First-principles data

1. Ag2Ga2STe3(0 0 1) surface (space group C2, no. 5), Te-terminated, with Ga beneath and, on the other side, Ag-terminated, with Te beneath: r²SCAN+rVV10 average surface formation energy 0.46 J/m2, average tensile surface stress (τ_11 + τ_22)/2 0.2 N/m
2. CdCsSe3Y (space group Cmcm, no. 63), selenium vacancy (V_Se), 8f position, fractional coordinates 0, 0.38, 0.54, synthesis conditions most favouring the defect: r²SCAN+rVV10 with HSE06 band edges (remark: further charges may be stable) formation energy with the Fermi level at midgap 1.49 eV
3. Ge4Ir3Ni (space group Pm, no. 6): PBEsol average volume per atom 14.9 Å^3/atom
4. FOY (space group Pnma, no. 62), yttrium vacancy (V_Y), in the growth limit that most favours this defect: r²SCAN with HSE06 band edges (remark: further charges may be stable) formation energy with the Fermi level at midgap 1.71 eV